DFT results

Within HSE06 + spin-orbit coupling, AgGa2AsSe2 (I-4m2) is found to have a undoped Seebeck coefficient with scattering by density of states (600 K) of -713 μV/K and a undoped Seebeck coefficient with scattering by density of states (900 K) of -468 μV/K.
Ca2VO4Cl (Pbcm) was studied in r²SCAN, where its static permittivity equals 10.
Within r²SCAN, Ti4GaC2 (Cmcm) is found to have an elastic constant (C44) of 96.4 GPa, an elastic constant (C55) of 146 GPa and an elastic constant (C66) of 168 GPa.
Within r²SCAN+U+rVV10, triclinic MnAgNa2Br6 (P1) is found to have a states at the Fermi level of 0.17 per eV per atom.
Within PBEsol+DMFT, HfTiMoPd (P4mm) (+1.2% biaxial strain in the (001) plane) is found to have a largest lasting moment of a d shell in the paramagnet of 0.105 μB, a largest instantaneous moment of a d shell of 1.737 μB and a mass enhancement of the quasiparticles of 1.109.
tetragonal VRb2OF5 (I4mm) was studied in r²SCAN, where its energy above hull equals 0.0 meV/atom, its cohesive energy equals 4.55 eV/atom and its density equals 3.56 g/cm³.
rhombohedral Rh2GaFeCu2O7 (R3m) was studied in r²SCAN+U, by a search for non-collinear orders, where its net moment with spins free to turn equals 0.00 μB per formula unit.
triclinic AuTl2AsBr6 (P1) was studied in r²SCAN+rVV10, where its mean electron mass equals 0.48 m_e.
Within HSE06 + spin-orbit coupling, tetragonal Ag6GeO8S (I4_1/amd) is found to have a undoped Seebeck coefficient (600 K) of -311 μV/K and a undoped Seebeck coefficient (900 K) of -268 μV/K.
Sr2MgAu4In3 (P-4m2) was studied in r²SCAN, where its quadrupole coupling size (Mg) equals 3.79 MHz and its highest NQR line (Mg) equals 1.14 MHz.
Within v2-sregTM, hexagonal SnHf3 (P6_3/mmc) is found to have a theoretical band gap of 0.0 eV.
Within r²SCANh, of the electrons alone, at long wavelengths, CaSn3S4 (R3) is found to have a birefringence of 0.107 and a refractive index of 3.087.